Compound & Space group & Method & Colour CIELAB (L*) & Colour CIELAB (a*) & Colour CIELAB (b*) & Colour CIELAB (C*) \\
\hline
palladium gold sulfide Pd$_{4}$AuS & C2/c, #15 & r²SCAN & 79 & -1 & 4 & 4 \\